DFT results

Task: estimate the DFT-HSE06 result for Sc3MoO6 in R-3.
Answer: Λ_50 at 300 K (phonon BTE, HSE06) 62.3 nm, HSE06-BTE ratio of four-phonon to total scattering for heat-conducting modes at T = 300 K 2.5 % and increase in lattice thermal conductivity on isotopic purification at 300 K (HSE06) 1.18 %

Task: estimate the DFT-HSE06 result for monoclinic FePt2SbO8 in P2.
Answer: Λ_50 at 300 K (phonon BTE, HSE06) 126.2 nm and HSE06-BTE ratio of four-phonon to total scattering for heat-conducting modes at T = 300 K 2.2 %

Task: estimate the DFT-HSE06 result for MgV4O10 in P-1.
Answer: Λ_50 at 300 K (phonon BTE, HSE06) 36.0 nm and HSE06-BTE ratio of four-phonon to total scattering for heat-conducting modes at T = 300 K 5.2 %

Task: estimate the DFT-HSE06 result for Sr2GdRuO6 in P21/c.
Answer: Λ_50 at 300 K (phonon BTE, HSE06) 21.4 nm and HSE06-BTE ratio of four-phonon to total scattering for heat-conducting modes at T = 300 K 10.1 %